{"compound": "Mg2Ga2S5", "system": "sheet, two layers, turned 180°, S over S", "method": "r²SCAN+D3(BJ)", "bilayer E_bind per unit area [J/m2]": 0.171}
{"compound": "HISeZr", "system": "nanosheet, two layers, parallel, Se over Zr", "method": "rev-vdW-DF2", "bilayer E_bind per unit area [J/m2]": 0.302}
{"compound": "AlGaSSe", "system": "nanosheet, two layers, parallel, Se over Se", "method": "rVV10", "bilayer E_bind per unit area [J/m2]": 0.288}
{"compound": "GaSe", "system": "nanosheet, two layers, parallel, Se over Se", "method": "rev-vdW-DF2", "bilayer E_bind per unit area [J/m2]": 0.153}